Calculated properties

Al2O3 [P21/c] by r²SCAN shifted to the HSE06 gap => refractive index at long wavelengths 1.68, electronic permittivity 2.83, refractive index at 589 nm 1.70, birefringence at long wavelengths 0.011, birefringence at 589 nm 0.011, Abbe number 75; vs measured: Al2O3 (corundum, R-3c): size of the birefringence = 0.008 (ruby and sapphire varieties); Al2O3 (phase not stated): refractive index = 1.76 (mean index), electronic permittivity = 3.1 (from n squared)
Rb2WI6 [I4/m, no. 87] by r²SCAN+U+rVV10 shifted to the HSE06 gap => refractive index at long wavelengths 2.40, electronic permittivity 5.76, refractive index at 589 nm 2.14, birefringence at long wavelengths 0.406, birefringence at 589 nm 0.175, onset of direct absorption at 1 per μm 1.05 eV
RbKGa3 [I4/mmm] by r²SCAN shifted to the HSE06 gap => refractive index at long wavelengths 3.88, electronic permittivity 15.0, refractive index at 589 nm 5.07, birefringence at long wavelengths 0.410, birefringence at 589 nm 1.369, onset of direct absorption at 1 per μm 0.96 eV
K3TaSe2S2 [Fmm2, no. 42] by r²SCAN+rVV10 shifted to the HSE06 gap => refractive index at long wavelengths 2.08, electronic permittivity 4.35, refractive index at 589 nm 2.21, birefringence at long wavelengths 0.037, birefringence at 589 nm 0.054, Abbe number 11
Li2SrCdCl6 [C2/c] by r²SCAN+rVV10 shifted to the HSE06 gap => refractive index at long wavelengths 1.69, electronic permittivity 2.84, refractive index at 589 nm 1.71, birefringence at long wavelengths 0.018, birefringence at 589 nm 0.018, Abbe number 43
K2PbF4 [Pbam] by r²SCAN shifted to the HSE06 gap + SOC => refractive index at long wavelengths 1.58, electronic permittivity 2.49, refractive index at 589 nm 1.60, birefringence at long wavelengths 0.024, birefringence at 589 nm 0.025, Abbe number 35
lithium thioantimonate [I-42m, no. 121] by r²SCAN shifted to the HSE06 gap => refractive index at long wavelengths 2.11, electronic permittivity 4.47, refractive index at 589 nm 2.21, birefringence at long wavelengths 0.033, birefringence at 589 nm 0.045, Abbe number 14
scandium iodide [R-3, no. 148] by r²SCAN+rVV10 shifted to the HSE06 gap => refractive index at long wavelengths 2.24, electronic permittivity 5.02, refractive index at 589 nm 2.40, birefringence at long wavelengths 0.055, birefringence at 589 nm 0.082, Abbe number 9.2
Hf2Ni2GaSb [I-42d, no. 122] by r²SCAN shifted to the HSE06 gap => refractive index at long wavelengths 4.41, electronic permittivity 19.5, refractive index at 589 nm 4.55, birefringence at long wavelengths 0.003, birefringence at 589 nm 0.312, onset of direct absorption at 1 per μm 0.94 eV
Na2CaMoF8 [Pmmm] by r²SCAN+U shifted to the HSE06 gap => refractive index at long wavelengths 1.57, electronic permittivity 2.46, refractive index at 589 nm 1.59, birefringence at long wavelengths 0.029, birefringence at 589 nm 0.034, Abbe number 43
monoclinic barium carbonate by r²SCAN shifted to the HSE06 gap => refractive index at long wavelengths 1.64, electronic permittivity 2.67, refractive index at 589 nm 1.65, birefringence at long wavelengths 0.158, birefringence at 589 nm 0.166, Abbe number 63; vs measured: BaCO3 (aragonite type, Pnma): refractive index = 1.62 (average over the principal directions); BaCO3 (witherite, Pnma): size of the birefringence = 0.148 (single crystal, at 589 nm)
CsTaS3 [Pnma, no. 62] by r²SCAN+rVV10 shifted to the HSE06 gap => refractive index at long wavelengths 2.38, electronic permittivity 5.66, refractive index at 589 nm 2.66, birefringence at long wavelengths 0.271, birefringence at 589 nm 0.411, onset of direct absorption at 1 per μm 2.32 eV
PdSCl4 [C2/c, no. 15] by r²SCAN+rVV10 shifted to the HSE06 gap => refractive index at long wavelengths 1.82, electronic permittivity 3.32, refractive index at 589 nm 1.48, birefringence at long wavelengths 0.238, birefringence at 589 nm 0.492, onset of direct absorption at 1 per μm 1.38 eV
LiTbSe2 [R-3m, no. 166] by r²SCAN shifted to the HSE06 gap => refractive index at long wavelengths 2.46, electronic permittivity 6.07, refractive index at 589 nm 2.63, birefringence at long wavelengths 0.107, birefringence at 589 nm 0.144, onset of direct absorption at 1 per μm 3.52 eV
SmMnTeO6 [Cc, no. 9] by r²SCAN+U shifted to the HSE06 gap => refractive index at long wavelengths 1.94, electronic permittivity 3.78, refractive index at 589 nm 1.99, birefringence at long wavelengths 0.115, birefringence at 589 nm 0.135, Abbe number 22
Cs3Pu2Cl8 [P-1, no. 2] by r²SCAN+rVV10 shifted to the HSE06 gap => refractive index at long wavelengths 2.22, electronic permittivity 4.93, refractive index at 589 nm 1.76, birefringence at long wavelengths 1.171, birefringence at 589 nm 0.183, onset of direct absorption at 1 per μm 0.57 eV
PuP2H8Cl6 [Fm-3m] by r²SCAN+rVV10 shifted to the HSE06 gap => refractive index at long wavelengths 1.73, electronic permittivity 2.99, refractive index at 589 nm 1.76, Abbe number 36, onset of direct absorption at 1 per μm 3.78 eV, computed onset above band gap 0.58 eV
RbCuMgCl6 [C2, no. 5] by r²SCAN+rVV10 shifted to the HSE06 gap => refractive index at long wavelengths 2.14, electronic permittivity 4.56, birefringence at long wavelengths 0.827, birefringence at 589 nm 0.281, onset of direct absorption at 1 per μm 1.53 eV, computed onset above band gap 0.16 eV
Tl2CdSe4 [I-4] by r²SCAN+rVV10 shifted to the HSE06 gap => refractive index at long wavelengths 3.07, electronic permittivity 9.41, refractive index at 589 nm 3.53, birefringence at long wavelengths 0.098, birefringence at 589 nm 0.033, onset of direct absorption at 1 per μm 0.95 eV
BiAsN [Cm, no. 8] by r²SCAN+rVV10 shifted to the HSE06 gap => refractive index at long wavelengths 3.35, electronic permittivity 11.2, refractive index at 589 nm 3.80, birefringence at long wavelengths 0.687, birefringence at 589 nm 1.139, onset of direct absorption at 1 per μm 1.41 eV
Ba4Ru3TaO12 [R-3m, no. 166] by r²SCAN shifted to the HSE06 gap => refractive index at long wavelengths 2.76, electronic permittivity 7.61, refractive index at 589 nm 2.20, birefringence at long wavelengths 1.026, birefringence at 589 nm 0.880, onset of direct absorption at 1 per μm 1.62 eV
K4Ru2OBr10 [I4/mmm, no. 139] by r²SCAN+rVV10 shifted to the HSE06 gap => refractive index at long wavelengths 2.42, electronic permittivity 5.86, birefringence at long wavelengths 0.962, birefringence at 589 nm 4.253, onset of direct absorption at 1 per μm 1.65 eV, computed onset above band gap 0.20 eV
LiMgF3 [R3c] by r²SCAN shifted to the HSE06 gap => refractive index at long wavelengths 1.37, electronic permittivity 1.89, refractive index at 589 nm 1.38, birefringence at long wavelengths 0.002, birefringence at 589 nm 0.002, Abbe number 130
C20H39N5O7 [P1] by r²SCAN+rVV10 shifted to the HSE06 gap => refractive index at long wavelengths 1.60, electronic permittivity 2.57, refractive index at 589 nm 1.62, birefringence at long wavelengths 0.083, birefringence at 589 nm 0.091, Abbe number 53
ordered Na2Se0.5S0.5 [P4/mmm, no. 123] by r²SCAN shifted to the HSE06 gap => refractive index at long wavelengths 1.86, electronic permittivity 3.47, refractive index at 589 nm 1.95, birefringence at long wavelengths 0.002, birefringence at 589 nm 0.003, Abbe number 13
spinel magnesium indium sulfide by r²SCAN shifted to the HSE06 gap => refractive index at long wavelengths 2.37, electronic permittivity 5.59, refractive index at 589 nm 2.48, onset of direct absorption at 1 per μm 3.49 eV, computed onset above band gap 0.74 eV, onset of direct absorption at 10 per μm 4.17 eV
AlHSe [Pnnm, no. 58] by r²SCAN+rVV10 shifted to the HSE06 gap => refractive index at long wavelengths 2.17, electronic permittivity 4.72, refractive index at 589 nm 2.25, birefringence at long wavelengths 0.109, birefringence at 589 nm 0.122, Abbe number 21
C3HI2NS [P21/c, no. 14] by r²SCAN+rVV10 shifted to the HSE06 gap => refractive index at long wavelengths 1.99, electronic permittivity 3.97, refractive index at 589 nm 2.07, birefringence at long wavelengths 0.470, birefringence at 589 nm 0.539, Abbe number 18
AgBiGe2Se6 [C2/c, no. 15] by r²SCAN+rVV10 shifted to the HSE06 gap => refractive index at long wavelengths 3.25, electronic permittivity 10.6, refractive index at 589 nm 3.87, birefringence at long wavelengths 0.245, birefringence at 589 nm 0.402, onset of direct absorption at 1 per μm 1.53 eV
C24H24O2S6 [P-1, no. 2] by r²SCAN+rVV10 shifted to the HSE06 gap => refractive index at long wavelengths 2.81, electronic permittivity 7.90, refractive index at 589 nm 2.02, birefringence at long wavelengths 2.308, birefringence at 589 nm 1.608, onset of direct absorption at 1 per μm 0.84 eV
Pr2CoTiO6 [P21/c, no. 14] by r²SCAN+U shifted to the HSE06 gap => refractive index at long wavelengths 2.19, electronic permittivity 4.80, refractive index at 589 nm 2.25, birefringence at long wavelengths 0.031, birefringence at 589 nm 0.036, Abbe number 25
silver(II) fluoride [Cmce, no. 64] by r²SCAN+rVV10 shifted to the HSE06 gap => refractive index at long wavelengths 2.13, electronic permittivity 4.53, refractive index at 589 nm 2.45, birefringence at long wavelengths 0.659, birefringence at 589 nm 1.045, onset of direct absorption at 1 per μm 2.75 eV